First-principles data

formula & symmetry & case & method & result \\
\hline
orthorhombic YCu3Al2 & Cmcm & neutral yttrium-on-aluminum antisite defect (YAl), 24-site supercell, all Δμ = 0 relative to the elemental phases & PBEsol & E_f 2.04 eV \\
Pb2HgCrO6 & P-1 & - & r2SCAN+rVV10 and r2SCAN & valence-band Fröhlich constant 4.64; E_bind of the hole polaron 166 meV; average ħω_LO 33 meV \\